First-principles data

formula & theory & remark & result \\
\hline
amorphous Ge$_{44}$Te$_{32}$Se$_{24}$ & r2SCAN+rVV10 & a learned potential made the glass; this method failed its lab check; its conductivities tend to be low & κ$_{AF}$(600 K) 0.173 W m-1 K-1 \\
an amorphous solid of 59.2% SiO2, 40.8% CaO by moles & r2SCAN+rVV10 & a learned potential made the glass; this method failed its lab check; its conductivities tend to be low & κ$_{AF}$(100 K) 0.463 W m-1 K-1; κ$_{AF}$(150 K) 0.619 W m-1 K-1; κ$_{AF}$(200 K) 0.719 W m-1 K-1; κ$_{AF}$(250 K) 0.787 W m-1 K-1; κ$_{AF}$(400 K) 0.901 W m-1 K-1; κ$_{AF}$(500 K) 0.942 W m-1 K-1 \\
amorphous Ge30As5Se65 & r2SCAN+rVV10 & a learned potential made the glass; this method failed its lab check; its conductivities tend to be low & κ$_{AF}$(100 K) 0.137 W m-1 K-1; κ$_{AF}$(150 K) 0.147 W m-1 K-1; κ$_{AF}$(200 K) 0.152 W m-1 K-1; κ$_{AF}$(250 K) 0.155 W m-1 K-1; κ$_{AF}$(400 K) 0.158 W m-1 K-1; κ$_{AF}$(500 K) 0.159 W m-1 K-1 \\
amorphous In$_{2}$O$_{3}$-ZnO (48.5 mol% ZnO, balance In$_{2}$O$_{3}$) & r2SCAN+rVV10 & a learned potential made the glass; this method failed its lab check; its conductivities tend to be low & κ$_{AF}$(100 K) 0.468 W m-1 K-1; κ$_{AF}$(150 K) 0.610 W m-1 K-1; κ$_{AF}$(200 K) 0.705 W m-1 K-1; κ$_{AF}$(250 K) 0.770 W m-1 K-1; κ$_{AF}$(400 K) 0.865 W m-1 K-1; κ$_{AF}$(500 K) 0.892 W m-1 K-1 \\
amorphous C$_{10}$H$_{26}$N$_{11}$Si$_{53}$ (2.254 g/cc) & r2SCAN+rVV10 & a learned potential made the glass; the alloy has partly unmixed; this method failed its lab check; its conductivities tend to be low & κ$_{AF}$(100 K) 0.366 W m-1 K-1; κ$_{AF}$(150 K) 0.496 W m-1 K-1; κ$_{AF}$(200 K) 0.577 W m-1 K-1; κ$_{AF}$(250 K) 0.628 W m-1 K-1; κ$_{AF}$(400 K) 0.703 W m-1 K-1; κ$_{AF}$(500 K) 0.725 W m-1 K-1 \\
amorphous Si$_{0.93}$Mg$_{0.07}$O$_{0.96}$N$_{0.64}$ & r2SCAN+rVV10 & a learned potential made the glass; this method failed its lab check; its conductivities tend to be low & κ$_{AF}$(600 K) 1.31 W m-1 K-1 \\
amorphous Al$_{0.48}$Hf$_{0.42}$Si$_{0.05}$Zr$_{0.05}$O$_{1.01}$N$_{0.5}$ & r2SCAN+rVV10 & a learned potential made the glass; this method failed its lab check; its conductivities tend to be low & κ$_{AF}$(600 K) 1.00 W m-1 K-1 \\
amorphous ZnO-Al$_{2}$O$_{3}$ (molar ratio 76.5:23.5) & r2SCAN+rVV10 & a learned potential made the glass; this method failed its lab check; its conductivities tend to be low & κ$_{AF}$(600 K) 0.911 W m-1 K-1 \\
amorphous H$_{20}$N$_{6}$Si$_{74}$ (2.265 g/cc) & r2SCAN+rVV10 & a learned potential made the glass; this method failed its lab check; its conductivities tend to be low & κ$_{AF}$(100 K) 0.377 W m-1 K-1; κ$_{AF}$(150 K) 0.492 W m-1 K-1; κ$_{AF}$(200 K) 0.560 W m-1 K-1; κ$_{AF}$(250 K) 0.601 W m-1 K-1; κ$_{AF}$(400 K) 0.657 W m-1 K-1; κ$_{AF}$(500 K) 0.672 W m-1 K-1 \\
amorphous SiZrAlON (26.8 at.% Si, 8.9 at.% Zr, 4.9 at.% Al, 20.2 at.% O and 39.2 at.% N) & r2SCAN+rVV10 & a learned potential made the glass; this method failed its lab check; its conductivities tend to be low & κ$_{AF}$(600 K) 1.26 W m-1 K-1 \\
amorphous Ge35As17Se48 & r2SCAN+rVV10 & a learned potential made the glass; this method failed its lab check; its conductivities tend to be low & κ$_{AF}$(100 K) 0.161 W m-1 K-1; κ$_{AF}$(150 K) 0.172 W m-1 K-1; κ$_{AF}$(200 K) 0.177 W m-1 K-1; κ$_{AF}$(250 K) 0.180 W m-1 K-1; κ$_{AF}$(400 K) 0.183 W m-1 K-1; κ$_{AF}$(500 K) 0.184 W m-1 K-1 \\
amorphous Sb24Ge23In15Te38 & r2SCAN+rVV10 & a learned potential made the glass; this method failed its lab check; its conductivities tend to be low & κ$_{AF}$(100 K) 0.153 W m-1 K-1; κ$_{AF}$(150 K) 0.159 W m-1 K-1; κ$_{AF}$(200 K) 0.161 W m-1 K-1; κ$_{AF}$(250 K) 0.162 W m-1 K-1; κ$_{AF}$(400 K) 0.164 W m-1 K-1; κ$_{AF}$(500 K) 0.164 W m-1 K-1 \\
amorphous ZnO-Al$_{2}$O$_{3}$-WO$_{3}$-MgO (molar ratio 70.8:12.4:11.2:5.6) & r2SCAN+rVV10 & a learned potential made the glass; this method failed its lab check; its conductivities tend to be low & κ$_{AF}$(100 K) 0.408 W m-1 K-1; κ$_{AF}$(150 K) 0.538 W m-1 K-1; κ$_{AF}$(200 K) 0.627 W m-1 K-1; κ$_{AF}$(250 K) 0.690 W m-1 K-1; κ$_{AF}$(400 K) 0.790 W m-1 K-1; κ$_{AF}$(500 K) 0.822 W m-1 K-1 \\
amorphous PbO-BaO-Bi$_{2}$O$_{3}$ (molar ratio 52.6:42.1:5.3) & r2SCAN+rVV10 & a learned potential made the glass; this method failed its lab check; its conductivities tend to be low & κ$_{AF}$(100 K) 0.217 W m-1 K-1; κ$_{AF}$(150 K) 0.265 W m-1 K-1; κ$_{AF}$(200 K) 0.298 W m-1 K-1; κ$_{AF}$(250 K) 0.320 W m-1 K-1; κ$_{AF}$(400 K) 0.350 W m-1 K-1; κ$_{AF}$(500 K) 0.359 W m-1 K-1 \\
amorphous Se$_{57}$Ge$_{29}$Sb$_{14}$ & r2SCAN+rVV10 & a learned potential made the glass; this method failed its lab check; its conductivities tend to be low & κ$_{AF}$(100 K) 0.155 W m-1 K-1; κ$_{AF}$(150 K) 0.165 W m-1 K-1; κ$_{AF}$(200 K) 0.169 W m-1 K-1; κ$_{AF}$(250 K) 0.171 W m-1 K-1; κ$_{AF}$(400 K) 0.174 W m-1 K-1; κ$_{AF}$(500 K) 0.174 W m-1 K-1 \\
amorphous La$_{2}$O$_{3}$-TiO$_{2}$-Al$_{2}$O$_{3}$-HfO$_{2}$ (molar ratio 44.4:42.1:6:7.5) & r2SCAN+rVV10 & a learned potential made the glass; this method failed its lab check; its conductivities tend to be low & κ$_{AF}$(600 K) 0.880 W m-1 K-1 \\
amorphous Hf52Si32La16 oxide & r2SCAN+rVV10 & a learned potential made the glass; this method failed its lab check; its conductivities tend to be low & κ$_{AF}$(600 K) 0.767 W m-1 K-1 \\
amorphous Ta$_{2}$O$_{5}$-TeO$_{2}$ (molar ratio 29:71) & r2SCAN+rVV10 & a learned potential made the glass; this method failed its lab check; its conductivities tend to be low & κ$_{AF}$(600 K) 0.635 W m-1 K-1 \\
amorphous SiO$_{2}$-GeO$_{2}$-Nb$_{2}$O$_{5}$ (molar ratio 66.7:27.5:5.8) & r2SCAN+rVV10 & a learned potential made the glass; this method failed its lab check; its conductivities tend to be low & κ$_{AF}$(100 K) 0.413 W m-1 K-1; κ$_{AF}$(150 K) 0.537 W m-1 K-1; κ$_{AF}$(200 K) 0.616 W m-1 K-1; κ$_{AF}$(250 K) 0.672 W m-1 K-1; κ$_{AF}$(400 K) 0.771 W m-1 K-1; κ$_{AF}$(500 K) 0.807 W m-1 K-1 \\
amorphous Al$_{2}$O$_{3}$-La$_{2}$O$_{3}$ (molar ratio 68:32) & r2SCAN+rVV10 & a learned potential made the glass; this method failed its lab check; its conductivities tend to be low & κ$_{AF}$(100 K) 0.411 W m-1 K-1; κ$_{AF}$(150 K) 0.590 W m-1 K-1; κ$_{AF}$(200 K) 0.722 W m-1 K-1; κ$_{AF}$(250 K) 0.818 W m-1 K-1; κ$_{AF}$(400 K) 0.977 W m-1 K-1; κ$_{AF}$(500 K) 1.03 W m-1 K-1 \\
amorphous Sb$_{40}$Se$_{34}$Te$_{26}$ & r2SCAN+rVV10 & a learned potential made the glass; this method failed its lab check; its conductivities tend to be low & κ$_{AF}$(600 K) 0.177 W m-1 K-1 \\
amorphous SnO$_{2}$-Ga$_{2}$O$_{3}$-SiO$_{2}$ (molar ratio 62.9:14.3:22.9) & r2SCAN+rVV10 & a learned potential made the glass; this method failed its lab check; its conductivities tend to be low & κ$_{AF}$(100 K) 0.413 W m-1 K-1; κ$_{AF}$(150 K) 0.554 W m-1 K-1; κ$_{AF}$(200 K) 0.648 W m-1 K-1; κ$_{AF}$(250 K) 0.714 W m-1 K-1; κ$_{AF}$(400 K) 0.817 W m-1 K-1; κ$_{AF}$(500 K) 0.849 W m-1 K-1 \\
amorphous Te$_{43}$Ge$_{30}$Se$_{27}$ & r2SCAN+rVV10 & a learned potential made the glass; this method failed its lab check; its conductivities tend to be low & κ$_{AF}$(600 K) 0.131 W m-1 K-1 \\
amorphous Si55N28C12H5 at 2.424 g/cm³ & r2SCAN+rVV10 & a learned potential made the glass; this method failed its lab check; its conductivities tend to be low & κ$_{AF}$(600 K) 1.03 W m-1 K-1 \\
amorphous ZrO$_{2}$-Al$_{2}$O$_{3}$ (molar ratio 77.3:22.7) & r2SCAN+rVV10 & a learned potential made the glass; this method failed its lab check; its conductivities tend to be low & κ$_{AF}$(100 K) 0.483 W m-1 K-1; κ$_{AF}$(150 K) 0.707 W m-1 K-1; κ$_{AF}$(200 K) 0.874 W m-1 K-1; κ$_{AF}$(250 K) 0.995 W m-1 K-1; κ$_{AF}$(400 K) 1.19 W m-1 K-1; κ$_{AF}$(500 K) 1.25 W m-1 K-1 \\
amorphous HfO$_{2}$-Al$_{2}$O$_{3}$ (molar ratio 97.4:2.6) & r2SCAN+rVV10 & a learned potential made the glass; this method failed its lab check; its conductivities tend to be low & κ$_{AF}$(600 K) 0.993 W m-1 K-1 \\
amorphous Al56Hf44 oxynitride with 5% N & r2SCAN+rVV10 & a learned potential made the glass; this method failed its lab check; its conductivities tend to be low & κ$_{AF}$(600 K) 1.09 W m-1 K-1 \\
amorphous Ga$_{2}$O$_{3}$-HfO$_{2}$ (molar ratio 33.3:66.7) & r2SCAN+rVV10 & a learned potential made the glass; this method failed its lab check; its conductivities tend to be low & κ$_{AF}$(100 K) 0.407 W m-1 K-1; κ$_{AF}$(150 K) 0.555 W m-1 K-1; κ$_{AF}$(200 K) 0.664 W m-1 K-1; κ$_{AF}$(250 K) 0.744 W m-1 K-1; κ$_{AF}$(400 K) 0.874 W m-1 K-1; κ$_{AF}$(500 K) 0.915 W m-1 K-1 \\
amorphous Al$_{0.45}$Y$_{0.24}$Si$_{0.19}$Hf$_{0.12}$O$_{1.22}$N$_{0.29}$ & r2SCAN+rVV10 & a learned potential made the glass; this method failed its lab check; its conductivities tend to be low & κ$_{AF}$(100 K) 0.407 W m-1 K-1; κ$_{AF}$(150 K) 0.591 W m-1 K-1; κ$_{AF}$(200 K) 0.727 W m-1 K-1; κ$_{AF}$(250 K) 0.827 W m-1 K-1; κ$_{AF}$(400 K) 0.996 W m-1 K-1; κ$_{AF}$(500 K) 1.05 W m-1 K-1 \\
amorphous Sb33Ge14Se53 & r2SCAN+rVV10 & a learned potential made the glass; this method failed its lab check; its conductivities tend to be low & κ$_{AF}$(100 K) 0.145 W m-1 K-1; κ$_{AF}$(150 K) 0.153 W m-1 K-1; κ$_{AF}$(200 K) 0.156 W m-1 K-1; κ$_{AF}$(250 K) 0.158 W m-1 K-1; κ$_{AF}$(400 K) 0.160 W m-1 K-1; κ$_{AF}$(500 K) 0.160 W m-1 K-1 \\
amorphous Ta60Al24Ge16 oxide & r2SCAN+rVV10 & a learned potential made the glass; this method failed its lab check; its conductivities tend to be low & κ$_{AF}$(100 K) 0.358 W m-1 K-1; κ$_{AF}$(150 K) 0.487 W m-1 K-1; κ$_{AF}$(200 K) 0.580 W m-1 K-1; κ$_{AF}$(250 K) 0.649 W m-1 K-1; κ$_{AF}$(400 K) 0.771 W m-1 K-1; κ$_{AF}$(500 K) 0.812 W m-1 K-1 \\
amorphous Al$_{2}$O$_{3}$-P$_{2}$O$_{5}$-SiO$_{2}$ (molar ratio 70.9:10.9:18.2) & r2SCAN+rVV10 & a learned potential made the glass; this method failed its lab check; its conductivities tend to be low & κ$_{AF}$(600 K) 1.46 W m-1 K-1 \\